crystal & space group & functional & result \\
\hline
ScGa4AlSb6 & P3m1 & PBEsol & cell volume V 355.2 Å³; number of formula units Z 1 \\
CuAl$_3$O$_6$ & #7 & r2SCAN & unit cell volume (20 atoms) 174.6 Å³; volume per atom 8.730 Å³ \\
SrZnV(PO$_4$)$_2$ & #2 & r2SCAN+U & unit cell volume 314.1 Å³; number of atoms in the cell 26 \\
PdNi2Si4 & R-3m & PBEsol & unit-cell volume (hexagonal axes) 282.7 Å³; number of atoms in the cell 21; volume per atom 13.46 Å³ \\
Sn3S4Se2 & Cm & PET-OMAD-S+D3(BJ) (machine-learned potential) & volume of the conventional unit cell (Z = 2) 394.2 Å³; volume per atom 21.90 Å³ \\
Hf$_6$NO & #148 & PET-OMat-S (machine-learned potential) & unit-cell volume (hexagonal axes) 416.5 Å³; number of formula units Z 3 \\
Au$_3$VTe$_4$ & #215 & LDA & unit cell volume (Z = 1) 226.0 Å³ \\
LuNiIn$_2$ & #63 & SOGGA & unit-cell volume 308.5 Å³; number of formula units Z 4 \\
AgCd & #123 & HSE03+SOC & volume of the unit cell (Z = 1) 38.40 Å³; volume per atom 19.20 Å³ \\
MnFeCo$_6$ & #65 & PET-OMat-S (machine-learned potential) & volume of the unit cell (Z = 2) 165.6 Å³; volume per atom 10.35 Å³ \\
SnGe$_2$Si$_2$ & #44 & HISS & conventional cell volume (20 atoms) 469.4 Å³; volume per atom 23.47 Å³ \\
triclinic dimagnesium diborate & - & r2SCAN+rVV10 & cell volume V 169.2 Å³; number of atoms in the cell 18 \\
Lu$_4$Ta$_{12}$O$_{35}$S & #8 & r2SCANh & cell volume V (104 atoms) 1272 Å³ \\
alpha′-Ag$_3$In & - & r2SCAN & cell volume V (Z = 1) 73.58 Å³ \\
SrPdGa & P-62m & PBEsol & unit-cell volume (Z = 3) 193.4 Å³; volume per atom 21.49 Å³ \\
TaVAl$_6$ & #65 & PBEsol & unit cell volume 725.0 Å³; number of atoms in the cell 48 \\
NiIn2SnO6 & P21/c & r2SCAN+U & unit-cell volume 229.0 Å³; number of formula units Z 2; volume per atom 11.45 Å³ \\
Ba$_2$SrTi$_3$O$_9$ & #25 & MACE-MPA-0 (machine-learned potential) & unit cell volume 195.7 Å³; number of formula units Z 1 \\
CaY$_3$Al$_8$ & #160 & r2SCAN & unit-cell volume (hexagonal axes, Z = 3) 734.0 Å³ \\
L12 NbRu$_3$ & #221 & PET-OMat-S (machine-learned potential) & unit-cell volume (Z = 1) 59.35 Å³; volume per atom 14.84 Å³ \\
In$_3$Al$_2$P$_4$Sb & #160 & r2SCAN & cell volume (hexagonal axes) 760.1 Å³; number of formula units Z 3 \\
PNH$_3$Br$_3$ & #2 & r2SCAN+D4 & volume of the conventional unit cell 320.2 Å³; number of atoms in the cell 16 \\
NaLaTi$_2$O$_6$ (sodium lanthanum titanate) & #225 & SevenNet-0 (machine-learned potential) & unit-cell volume (Z = 4) 475.3 Å³ \\
W$_2$Ru$_2$Cu$_3$Ni & #65 & MACE-MPA-0 (machine-learned potential) & conventional cell volume 212.1 Å³; number of atoms in the cell 16 \\